Formula & Space group & Method & Result \\
\hline
TiGe$_{2}$N$_{4}$ & P4$_{1}$22, No. 91 & the learned potential PET-MAD, at its own relaxed structure and not DFT's & volume in a learned potential, at its own relaxed structure 10.16 Å³ per atom; formation energy in a learned potential, at its own relaxed structures -0.541 eV per atom; energy above rivals in a learned potential, at its own relaxed structures 135 meV per atom \\
K$_{4}$BaGe$_{3}$O$_{9}$ & C2, No. 5 & r²SCAN & electrons per atom (filled shells, K 3p) 6.0; band centre from the valence band top (filled shells, K 3p) -11.69 eV; electrons per atom (filled shells, Ba 5p) 5.9; band centre from the valence band top (filled shells, Ba 5p) -9.90 eV; electrons per atom (filled shells, Ge 4s) 0.6; band centre from the valence band top (filled shells, Ge 4s) -6.57 eV \\